Simulation summary

Within r²SCAN with HSE06's shift, glassy Si$_{0.66}$Ca$_{0.34}$O$_{x}$N$_{y}$ (N/(N+O) = 0.33) (remark: a learned potential made the glass) is found to have a theoretical Tauc-plot optical bandgap of 5.282 eV and a n at 633 nm of 1.743.
Ga$_{2}$AuPd$_{8}$ in C2/m was studied in r2SCAN, where its palladium 4d density of states at the Fermi energy per eV per palladium atom equals 0.43, its gold 5d density of states at the Fermi energy per eV per gold atom equals 0.13, its gallium 4s density of states at the Fermi energy per eV per gallium atom equals 0.076 and its gallium 4p density of states at the Fermi energy per eV per gallium atom equals 0.26.
Within HSE06, a two-dimensional (2D) nanosheet of WSTe is found to have a theoretical largest eigenvalue gap in the neighborhood of the Fermi level of 1.827 eV and a theoretical ε(lowest unoccupied) − ε(highest occupied) of 1.827 eV.
Within r2SCAN, Sr2LaTaN4 in Pmn21 is found to have a mean onsite force constant of the strontium atoms of 128 N/m, a mean onsite force constant of the lanthanum atoms of 174 N/m, a mean onsite force constant of the tantalum atoms of 583 N/m and a mean onsite force constant of the nitrogen atoms of 194 N/m.